Computed values

DFT-PBEsol run on InSc₂SbTe₂ in No. 115 finished: E_f = -0.9 eV/atom
DFT (r2SCAN) run on Sn₂In₂Pd in No. 141, Mössbauer signal from 119Sn nuclei finished: δIS (Sn, rel. to CaSnO₃ or SnO₂) = 2.54 mm/s, quadrupole splitting (QS) at the Sn site = -0.61 mm/s, tin electric field gradient (Vzz) = 7.37 ×10²¹ V/m², EFG asymmetry parameter η at the Sn site = 0.16
r2SCAN with HSE06 band edges run on Mo₂Zn₃O₉ in No. 11, vacant oxygen site (VO), Wyckoff site 2e at 0.34, 0.25, 0.74, growth conditions giving the lowest defect formation energy (remark: further charges may be stable) finished: midgap formation energy = 1.76 eV
DFT (r2SCAN) run on Cm₂SiO₄(CO₃) in No. 2 finished: net magnetisation = 0.00 μB per formula unit
DFT (r2SCAN) run on Mg2AgAu4Sn in R-3m finished: average interband ε₂ between 800 and 2500 nm = 44
DFT (r2SCAN) run on Ga₂BP₃ in No. 36, -1.5% axial strain in the [010] direction finished: E(ε) − E(0) = 2.507 meV per atom, uniaxial normal stress (compression negative) = -3.179 GPa
r2SCAN+rVV10 run on GdIBr in No. 6 finished: calculated band gap = 0.8 eV
r2SCAN+rVV10 with HSE06 band edges run on Fm-3m GeTe(111) on Pnma SrV2O6(100) finished: valence band offset ΔEv (positive if lower in SrV₂O₆) = 4.02 eV, conduction band offset ΔEc (positive if lower in SrV₂O₆) = 0.0923 eV